Calculated properties

Task: estimate the r2SCAN result for PtAg7 in Fm-3m, no. 225.
Answer: electron phonon coupling lambda 0.10, three lowest branches share of lambda 20 %, superconducting temperature 0.00 K, superconducting temperature anisotropic 0.00 K, Sommerfeld coefficient with phonon enhancement 4.2 mJ/(K² mol of formula units) and states of both spins at Fermi level 0.20 per eV per atom

Task: estimate the PBEsol+SOC result for WRu3 in P-6m2, no. 187.
Answer: electron phonon coupling lambda 0.74, three lowest branches share of lambda 36 %, superconducting temperature 6.6 K, superconducting temperature anisotropic 6.8 K, superconducting temperature by McMillan's formula 6.9 K and superconducting temperature by Allen and Dynes formula 7.2 K

Q: What does r2SCAN give for LaZn5 in P6/mmm?
A: The electron phonon coupling lambda is 0.55, the three lowest branches share of lambda is 43 %, the superconducting temperature is 1.2 K, the superconducting temperature anisotropic is 1.4 K, the superconducting temperature by McMillan's formula is 1.4 K and the superconducting temperature by Allen and Dynes formula is 1.4 K.

Task: estimate the r2SCAN result for Pd4Se in P-421c.
Answer: electron phonon coupling lambda 0.30, three lowest branches share of lambda 20 %, superconducting temperature 0.00 K, superconducting temperature anisotropic 0.00 K, Sommerfeld coefficient with phonon enhancement 6.7 mJ/(K² mol of formula units) and states of both spins at Fermi level 0.44 per eV per atom
Experiment gives it a superconducting temperature of 0.42 K.

Q: What does PBEsol give for Fe5Ni4 in I4/mmm?
A: The electron phonon coupling lambda (carriers by spin, minority) is 1.23 and the transport electron phonon coupling (carriers by spin, minority) is 1.08.

Task: estimate the PBEsol+SOC result for Sc2SbSe in Pmmn, no. 59.
Answer: electron phonon coupling lambda 0.23, three lowest branches share of lambda 14 %, superconducting temperature 0.00 K, superconducting temperature anisotropic 0.00 K, Sommerfeld coefficient with phonon enhancement 5.7 mJ/(K² mol of formula units) and states of both spins at Fermi level 0.49 per eV per atom

Task: estimate the r2SCAN result for CsCl-type DyMg.
Answer: electron phonon coupling lambda 0.52, three lowest branches share of lambda 68 %, superconducting temperature without 4f moments 0.86 K, superconducting temperature anisotropic without 4f moments 0.99 K, superconducting temperature by McMillan's formula without 4f moments 1.1 K and superconducting temperature by Allen and Dynes formula without 4f moments 1.1 K

Task: estimate the r2SCAN result for SmZn5 in P6/mmm, no. 191.
Answer: electron phonon coupling lambda 0.46, three lowest branches share of lambda 42 %, superconducting temperature without 4f moments 0.55 K, superconducting temperature anisotropic without 4f moments 0.63 K, superconducting temperature by McMillan's formula without 4f moments 0.63 K and superconducting temperature by Allen and Dynes formula without 4f moments 0.64 K

Q: What does r2SCAN give for Rh2ZrIn in I4/mmm, no. 139?
A: The electron phonon coupling lambda is 0.21, the three lowest branches share of lambda is 47 %, the superconducting temperature is 0.00 K, the superconducting temperature anisotropic is 0.00 K, the Sommerfeld coefficient with phonon enhancement is 3.3 mJ/(K² mol of formula units) and the states of both spins at Fermi level is 0.29 per eV per atom.

Task: estimate the r2SCAN result for BaMg2InGa in I4mm.
Answer: electron phonon coupling lambda 0.33, three lowest branches share of lambda 30 %, superconducting temperature 0.00 K, superconducting temperature anisotropic 0.00 K, Sommerfeld coefficient with phonon enhancement 6.5 mJ/(K² mol of formula units) and states of both spins at Fermi level 0.41 per eV per atom

Q: What does r2SCAN give for Ti5Ge3 in P63/mcm, no. 193?
A: The electron phonon coupling lambda is 0.26, the three lowest branches share of lambda is 9 %, the superconducting temperature is 0.00 K, the superconducting temperature anisotropic is 0.00 K, the Sommerfeld coefficient with phonon enhancement is 12 mJ/(K² mol of formula units) and the states of both spins at Fermi level is 0.49 per eV per atom.

Task: estimate the PBEsol+SOC result for BaIrIn2 in Cmcm.
Answer: electron phonon coupling lambda 0.43, three lowest branches share of lambda 31 %, superconducting temperature 0.27 K, superconducting temperature anisotropic 0.31 K, superconducting temperature by McMillan's formula 0.32 K and superconducting temperature by Allen and Dynes formula 0.32 K